Computed values

| compound | symmetry | functional | remark | result | experiment |
|---|---|---|---|---|---|
| K2NaGdCl6 | Fm-3m, cubic | r2SCAN+rVV10 | - | distance to the convex hull 80 meV/atom; E_coh 3.91 eV atom⁻¹; D_calc 2.66 g/cm³ | - |
| Fr2Li3GaO4 | Ibam | r²SCAN | - | distance to the convex hull 0.0 meV/atom; D_calc 6.40 g/cm³; formation enthalpy with spin-orbit coupling -1.859 eV atom⁻¹ | - |
| KCoHfS3 | P2_1/m, monoclinic | r²SCAN | - | distance to the convex hull 0.0 meV/atom; E_coh 4.90 eV atom⁻¹; D_calc 4.68 g/cm³; formation enthalpy with spin-orbit coupling -1.433 eV atom⁻¹ | - |
| Mn3(BO3)2 (manganese orthoborate) | Pnnm, orthorhombic | r2SCAN+U | - | distance to the convex hull 0.0 meV/atom; D_calc 4.07 g/cm³ | density 3.98 g/cm³ (jimboite) |
| NaCr(CO3)(SO4) | P2_1, monoclinic | r2SCAN+U | - | distance to the convex hull 66 meV/atom; D_calc 2.76 g/cm³ | - |
| MgCm2VO6 | C2/m, monoclinic | r2SCAN+U | - | distance to the convex hull 11 meV/atom; D_calc 9.53 g/cm³; M_tot 1 μB per formula unit; formation enthalpy with spin-orbit coupling -3.195 eV atom⁻¹ | - |
| K3AcU2O9 | P-3m1 | r²SCAN | - | distance to the convex hull 36 meV/atom; E_coh 5.89 eV atom⁻¹; D_calc 6.17 g/cm³; formation enthalpy with spin-orbit coupling -3.079 eV atom⁻¹ | - |
| Rb3CdMn2Cl9 | P-3m1, trigonal | r2SCAN+U+rVV10 | - | distance to the convex hull 7 meV/atom; D_calc 3.37 g/cm³ | - |
| CrO3 (chromium(VI) oxide) | C2/c, monoclinic | r2SCAN+rVV10 | - | distance to the convex hull 55 meV/atom; E_coh 4.72 eV atom⁻¹; D_calc 2.92 g/cm³ | CrO3 (Ama2): cohesive energy 1733.6 kJ/mol, or 4.4919 eV per atom (standard enthalpy of atomisation at 298 K); CrO3 (orthorhombic, Ama2): density 2.81 g/cm³ |
| Fr2IrCl6 | Fm-3m, cubic | r2SCAN+rVV10 | - | distance to the convex hull 0.0 meV/atom; D_calc 5.19 g/cm³; formation enthalpy with spin-orbit coupling -1.539 eV atom⁻¹ | - |
| K2AgAsI6 | R3, rhombohedral | r2SCAN+rVV10 | - | distance to the convex hull 39 meV/atom; E_coh 2.45 eV atom⁻¹; D_calc 4.41 g/cm³; formation enthalpy with spin-orbit coupling -0.761 eV atom⁻¹ | - |
| SrAlH5 | Pbcm | r²SCAN | - | distance to the convex hull 8 meV/atom; E_coh 2.84 eV atom⁻¹; D_calc 2.74 g/cm³ | - |
| Pr5As2O10Cl | C2/m | r²SCAN | 4f levels left out | distance to the convex hull 0.0 meV/atom; D_calc 5.90 g/cm³ | - |
| Ca2GaIrO6 | P2_1/c, monoclinic | r²SCAN | - | distance to the convex hull 29 meV/atom; E_coh 5.28 eV atom⁻¹; D_calc 6.50 g/cm³; formation enthalpy with spin-orbit coupling -2.179 eV atom⁻¹ | - |
| FrRbAg2Te2 | P-3m1 | r2SCAN+rVV10 | - | distance to the convex hull 0.0 meV/atom; D_calc 6.05 g/cm³; formation enthalpy with spin-orbit coupling -0.733 eV atom⁻¹ | - |
| SrCu2F8 | C2/m, monoclinic | r2SCAN+rVV10 | - | distance to the convex hull 108 meV/atom; E_coh 3.87 eV atom⁻¹; D_calc 4.04 g/cm³ | - |